Q: What does MACE-MPA-0+D3(BJ) (machine-learned potential) give for elpasolite (AlF6K2Na)?
A: The cell volume is 543.1 Å³, the number of formula units Z is 4 and the volume per atom is 13.58 Å³.

Task: estimate the DFT-r2SCAN result for hexagonal CuGa2Zr6 (space group P-62m).
Answer: cell volume (9 atoms) 182.0 Å³

Task: estimate the DFT-r2SCAN result for tetragonal GdIrSi3 (space group I4mm).
Answer: cell volume 171.9 Å³ and number of atoms in the cell 10

Task: estimate the DFT-PBEsol result for cubic SnY3 (space group Pm-3m).
Answer: cell volume (Z = 1) 107.5 Å³

Q: What does DFT-HSE06 give for monoclinic PRu (space group C2/m)?
A: The cell volume is 106.5 Å³ and the number of atoms in the cell is 8.

Task: estimate the DFT-r2SCAN result for orthorhombic CdMg2Te3 (space group Cmc2_1).
Answer: cell volume 823.0 Å³, number of formula units Z 4 and volume per atom 34.29 Å³

Task: estimate the DFT-r2SCAN result for rhombohedral Al4BaNiSi2 (space group R-3m).
Answer: cell volume (hexagonal axes) 491.5 Å³, number of formula units Z 3 and volume per atom 20.48 Å³

Q: What does DFT-r2SCAN give for LiSr4Ta2NbO12 (space group I4/mmm)?
A: The cell volume is 521.8 Å³, the number of formula units Z is 2 and the volume per atom is 13.04 Å³.

Task: estimate the DFT-PBEsol result for tetragonal Hg2MgSnTe4 (space group I-4).
Answer: cell volume 587.4 Å³ and number of formula units Z 2

Q: What does DFT-PBE give for orthorhombic Dy11Hg9V4 (space group Cmmm)?
A: The cell volume is 1184 Å³, the number of formula units Z is 2 and the volume per atom is 24.66 Å³.

Q: What does r2SCAN+rVV10 give for rhombohedral BO3Tl (space group R-3c)?
A: The cell volume (hexagonal axes, Z = 6) is 342.3 Å³.

Q: What does DFT-PBEsol give for β-tin Si (space group I4_1/amd)?
A: The cell volume (4 atoms) is 60.21 Å³.

Q: What does r2SCAN+rVV10 give for monoclinic GeNa2Se4Th (space group P2/m)?
A: The cell volume (8 atoms) is 205.8 Å³.

Q: What does DFT-r2SCAN give for orthorhombic Au2Cu3Zn8 (space group Cmmm)?
A: The cell volume (Z = 2) is 404.6 Å³ and the volume per atom is 15.56 Å³.

Q: What does DFT-r2SCAN give for CuSCN (space group Pbca)?
A: The cell volume (32 atoms) is 515.8 Å³ and the volume per atom is 16.12 Å³.

Task: estimate the GFN1-xTB (tight binding) result for monoclinic Mo4NbS12Zr (space group Cm).
Answer: cell volume 641.0 Å³ and number of atoms in the cell 36

Q: What does rev-vdW-DF2 give for orthorhombic BInN2 (space group Aem2)?
A: The cell volume (Z = 4) is 183.1 Å³ and the volume per atom is 11.44 Å³.

Task: estimate the HSE12s result for orthorhombic Ag7AuSn (space group Imm2).
Answer: cell volume 330.7 Å³, number of formula units Z 2 and volume per atom 18.37 Å³

Q: What does PET-OMAD-S (machine-learned potential) give for β-cristobalite O2Si (space group I-42d)?
A: The cell volume (12 atoms) is 183.3 Å³.

Task: estimate the MACE-MPA-0 (machine-learned potential) result for orthorhombic CrMoN2 (space group Pmm2).
Answer: cell volume (4 atoms) 36.39 Å³

Task: estimate the r2SCAN+rVV10 result for tetragonal As5BrSr8 (space group I-4).
Answer: cell volume 843.6 Å³, number of formula units Z 2 and volume per atom 30.13 Å³

Task: estimate the DFT-PBE result for rhombohedral Ca3O12Ru2Sc2Sr (space group R3).
Answer: cell volume (hexagonal axes, 60 atoms) 748.4 Å³

Task: estimate the DFT-HSE06 result for tetragonal P2SiZn (space group P-4m2).
Answer: cell volume (Z = 1) 76.14 Å³

Q: What does DFT-r2SCAN give for monoclinic CrIn36Mg3N40 (space group Pm)?
A: The cell volume (Z = 1) is 1229 Å³.